According to r²SCAN, Mg2ZnAl (Cm) has a DOS at the Fermi level of 0.37 per eV per atom.
According to r²SCAN, orthorhombic CuPdYLa (Amm2) has a DOS at the Fermi level of 0.82 per eV per atom.
According to r²SCAN, Cr5Si3B (P63/mcm) has a DOS at the Fermi level of 0.58 per eV per atom.
At the r²SCAN level, cubic GaCuNiSc (F-43m) shows a DOS at the Fermi level of 0.53 per eV per atom.
According to r²SCAN, SrRu2Sn2B (P4/mmm) has a DOS at the Fermi level of 0.33 per eV per atom.
At the r²SCAN level, hexagonal In3ZnHf5 (P63/mcm) shows a DOS at the Fermi level of 0.60 per eV per atom.
According to r²SCAN, tetragonal IrTa2Ti2 (I4/mmm) has a DOS at the Fermi level of 0.91 per eV per atom.
At the r2SCAN+rVV10 level, Tl3Cr2NpSe6 (C2/m) shows a DOS at the Fermi level of 0.18 per eV per atom.